DFT results

When C2H6O6Sr [P2_12_12_1, orthorhombic] is calculated with r2SCAN+rVV10 shifted to the HSE06 gap, the direct absorption edge (α = 1 μm⁻¹) is 7.18 eV, the calculated absorption onset relative to the band gap is 0.09 eV, the direct absorption edge (α = 10 μm⁻¹) is 7.39 eV, the linear absorption coefficient (direct transitions, 589 nm) is 0.00 per μm and the theoretical maximum power conversion efficiency of a 0.5 μm thick solar cell from direct absorption is 0.0 %.
When K3Sr2BiO6 [C2/m] is calculated with r2SCAN shifted to the HSE06 gap, the direct absorption edge (α = 1 μm⁻¹) is 3.36 eV, the calculated absorption onset relative to the band gap is 0.25 eV, the direct absorption edge (α = 10 μm⁻¹) is 3.70 eV, the linear absorption coefficient (direct transitions, 589 nm) is 0.00 per μm and the theoretical maximum power conversion efficiency of a 0.5 μm thick solar cell from direct absorption is 1.8 %.
When RbMgAlS3 [Cmcm] is calculated with r2SCAN shifted to the HSE06 gap, the direct absorption edge (α = 1 μm⁻¹) is 4.76 eV, the calculated absorption onset relative to the band gap is 0.70 eV, the direct absorption edge (α = 10 μm⁻¹) is 5.53 eV, the linear absorption coefficient (direct transitions, 589 nm) is 0.00 per μm and the theoretical maximum power conversion efficiency of a 0.5 μm thick solar cell from direct absorption is 0.0 %.
When the cesium barium scandium bromide CsBaScBr6 [P-31c, trigonal] is calculated with r2SCAN+rVV10 shifted to the HSE06 gap, the direct absorption edge (α = 1 μm⁻¹) is 4.93 eV, the calculated absorption onset relative to the band gap is 0.00 eV, the direct absorption edge (α = 10 μm⁻¹) is 4.97 eV, the linear absorption coefficient (direct transitions, 589 nm) is 0.00 per μm and the theoretical maximum power conversion efficiency of a 0.5 μm thick solar cell from direct absorption is 0.0 %.
We ran r2SCAN+rVV10 shifted to the HSE06 gap on the rubidium sodium indium bromide RbNa2InBr4 [P2/m, monoclinic] and found that its direct absorption edge (α = 1 μm⁻¹) is 3.78 eV, its calculated absorption onset relative to the band gap is 0.29 eV, its direct absorption edge (α = 10 μm⁻¹) is 4.06 eV, its linear absorption coefficient (direct transitions, 589 nm) is 0.00 per μm and its theoretical maximum power conversion efficiency of a 0.5 μm thick solar cell from direct absorption is 0.3 %.
We ran r2SCAN shifted to the HSE06 gap on NaSc3(H2PO3)6(HPO3)2 [P-1] and found that its direct absorption edge (α = 1 μm⁻¹) is 7.27 eV, its calculated absorption onset relative to the band gap is 0.02 eV, its direct absorption edge (α = 10 μm⁻¹) is 7.42 eV, its linear absorption coefficient (direct transitions, 589 nm) is 0.00 per μm and its theoretical maximum power conversion efficiency of a 0.5 μm thick solar cell from direct absorption is 0.0 %.
We ran r2SCAN+rVV10 shifted to the HSE06 gap on ZrH2Cl6 [C2/c, monoclinic] and found that its direct absorption edge (α = 1 μm⁻¹) is 4.83 eV, its calculated absorption onset relative to the band gap is 0.13 eV, its direct absorption edge (α = 10 μm⁻¹) is 5.09 eV, its linear absorption coefficient (direct transitions, 589 nm) is 0.00 per μm and its theoretical maximum power conversion efficiency of a 0.5 μm thick solar cell from direct absorption is 0.0 %.
When Rb3Ta3O12B2 [P-62m, hexagonal] is calculated with r2SCAN shifted to the HSE06 gap, the direct absorption edge (α = 1 μm⁻¹) is 4.95 eV, the calculated absorption onset relative to the band gap is 0.80 eV, the direct absorption edge (α = 10 μm⁻¹) is 5.34 eV, the linear absorption coefficient (direct transitions, 589 nm) is 0.00 per μm and the theoretical maximum power conversion efficiency of a 0.5 μm thick solar cell from direct absorption is 0.0 %.
We ran r2SCAN+U shifted to the HSE06 gap on SrCaCoP2O8 [P-1, triclinic] and found that its direct absorption edge (α = 1 μm⁻¹) is 5.16 eV, its calculated absorption onset relative to the band gap is 0.36 eV, its direct absorption edge (α = 10 μm⁻¹) is 7.78 eV, its linear absorption coefficient (direct transitions, 589 nm) is 0.00 per μm and its theoretical maximum power conversion efficiency of a 0.5 μm thick solar cell from direct absorption is 0.0 %.
We ran r2SCAN shifted to the HSE06 gap + SOC on AcOI [P4/nmm, tetragonal] and found that its direct absorption edge (α = 1 μm⁻¹) is 5.04 eV, its calculated absorption onset relative to the band gap is 0.57 eV, its direct absorption edge (α = 10 μm⁻¹) is 5.53 eV, its linear absorption coefficient (direct transitions, 589 nm) is 0.00 per μm and its theoretical maximum power conversion efficiency of a 0.5 μm thick solar cell from direct absorption is 0.0 %.
We ran r2SCAN shifted to the HSE06 gap + SOC on KHgC2N2I [Cmcm, orthorhombic] and found that its direct absorption edge (α = 1 μm⁻¹) is 3.42 eV, its calculated absorption onset relative to the band gap is 0.15 eV, its direct absorption edge (α = 10 μm⁻¹) is 3.80 eV, its linear absorption coefficient (direct transitions, 589 nm) is 0.00 per μm and its theoretical maximum power conversion efficiency of a 0.5 μm thick solar cell from direct absorption is 1.5 %.
We ran r2SCAN+U+rVV10 shifted to the HSE06 gap on V2BrCl3 [C2/m] and found that its direct absorption edge (α = 1 μm⁻¹) is 4.32 eV, its calculated absorption onset relative to the band gap is 0.17 eV, its direct absorption edge (α = 10 μm⁻¹) is 5.46 eV, its linear absorption coefficient (direct transitions, 589 nm) is 0.00 per μm and its theoretical maximum power conversion efficiency of a 0.5 μm thick solar cell from direct absorption is 0.0 %.